{"formula": "Al3BAs4", "sg": "No. 215", "xc": "DFT (PBEsol)", "conventional cell volume (Z = 1) [Å³]": 163.3}
{"formula": "Ni2LaB2C", "sg": "No. 139", "xc": "DFT (r2SCAN)", "cell volume (12 atoms) [Å³]": 139.6}